Mn<sub>3</sub>Rh<sub>4</sub>Si in I4/mmm by r2SCAN → average interband ε₂ between 800 and 2500 nm 30
tetragonal CsPbBr<sub>3</sub>, electrons by HSE06 + SOC → maximum PF/τ at 600 K with a Seebeck coefficient of at least 100 μV/K in magnitude 5.2 ×10¹⁰ W/(m K² s), maximum PF/τ at 900 K with a Seebeck coefficient of at least 100 μV/K in magnitude 10 ×10¹⁰ W/(m K² s)
La<sub>2</sub>Co in C2/m, (20-1) facet, spin polarisation off by r2SCAN → workfunction 2.76 eV
In2Ga2AlSb5 in C2221 by PET-OMat-S+D3(BJ) (machine-learned potential) → bulk elastic modulus 47 GPa
RhPdSn<sub>4</sub> in P4/mmm by r2SCAN → plasma energy 5.77 eV, Fermi velocity v<sub>F</sub> (rms) 8.73 ×10⁵ m/s, ρλ 14.0 ×10⁻¹⁶ Ω m², plasma frequency along the direction where it is lowest 5.41 eV, highest plasma frequency ω<sub>p</sub> in any direction 5.94 eV, figure of merit ρλ along the optimal transport axis 13.5 ×10⁻¹⁶ Ω m²
Ni<sub>2</sub>PtCu<sub>2</sub>Zn<sub>2</sub> in C2/m by r2SCAN → plasma energy 5.15 eV, Fermi velocity v<sub>F</sub> (rms) 4.58 ×10⁵ m/s, ρλ 9.65 ×10⁻¹⁶ Ω m², plasma frequency along the direction where it is lowest 5.08 eV, highest plasma frequency ω<sub>p</sub> in any direction 5.26 eV, figure of merit ρλ along the optimal transport axis 9.25 ×10⁻¹⁶ Ω m²
La<sub>2</sub>PdNiSn<sub>2</sub> in P-6m2 by PBEsol → heat of formation -0.72 eV/atom
Nb<sub>3</sub>Si(100) (P4<sub>2</sub>/n) on In<sub>2</sub>O<sub>3</sub>(100) (Ia-3) by r2SCAN+rVV10 → shortest film–substrate distance 1.71 Å
PrCo2B2 in I4/mmm by r2SCAN (remark: 4f levels left out) → theoretical band gap 0.00 eV
Ti6PdN in P-1 by r2SCAN → bandwidth of hyperbolic dispersion 0.00 eV, average interband ε₂ between 800 and 2500 nm 43
YNiHfN<sub>3</sub> in R3m by r2SCAN → V/N 13.9 Å^3/atom
La<sub>2</sub>NiIr<sub>4</sub>Sn<sub>3</sub> in P-4m2 by r2SCAN → La-5d N(E<sub>F</sub>) per eV per La atom 0.48, La-4f N(E<sub>F</sub>) per eV per La atom 0.078, Ni-3d N(E<sub>F</sub>) per eV per Ni atom 1.05, Ir-5d N(E<sub>F</sub>) per eV per Ir atom 0.40, Sn-5s N(E<sub>F</sub>) per eV per Sn atom 0.058, Sn-5p N(E<sub>F</sub>) per eV per Sn atom 0.28